First-principles data

| Crystal | Symmetry | Method | Result |
|---|---|---|---|
| Ba2YTiO6 | Fm-3m, no. 225 | r²SCAN | log moment slope with log volume 0.41; hydrostatic bulk modulus 138 GPa |
| Zr6Ru5Cu | Immm | r²SCAN | interband ε2 (0.5 eV) 52; interband ε2 (0.75 eV) 41; interband ε2 (1 eV) 42; interband ε2 (1.25 eV) 35; interband ε2 (1.5 eV) 24; interband ε2 (2 eV) 20 |